DFT (r2SCAN) run on BaYPd8B2 (P6/mmm, no. 191) finished: n(B 2p) per atom summed over filled states = 2.4, normalized first moment of the occupied B 2p projected density of states about E_F = -4.79 eV